compound	space group	theory	result
Ti2Pt4Cu3	C2/m	DFT-r2SCAN	average QTAIM charge of Ti 1.62 e; average QTAIM charge of Pt -0.87 e; average QTAIM charge of Cu 0.08 e
Ca4Ni2CuC5	C2/m	DFT-r2SCAN	average QTAIM charge of Ca 1.44 e; average QTAIM charge of Ni -0.32 e; average QTAIM charge of Cu 0.06 e; average QTAIM charge of C -1.04 e
MgAu5Te	P4/mmm	DFT-r2SCAN	average QTAIM charge of Mg 1.66 e; average QTAIM charge of Au -0.37 e; average QTAIM charge of Te 0.17 e
Rb5GdCr4O16	P2/m	DFT-r2SCAN	average QTAIM charge of Rb 0.89 e; average QTAIM charge of Gd 2.27 e; average QTAIM charge of Cr 2.18 e; average QTAIM charge of O -0.97 e